Simulation summary

* tetragonal SrLa2In2 [P4/mbm]: r²SCAN conventional cell volume (10 atoms) 353.2 Å³
* trigonal YAl2Si2 [P-3m1]: GGA-PBE unit-cell volume 100.7 Å³, number of atoms in the cell 5
* trigonal Ga2AlN3 [P3m1]: PW91 cell volume 69.80 Å³, number of atoms in the cell 6, volume per atom 11.63 Å³
* tetragonal LuFe2Co2 [I4/mmm]: GGA-PBE volume of the conventional unit cell 146.9 Å³, number of formula units Z 2, volume per atom 14.69 Å³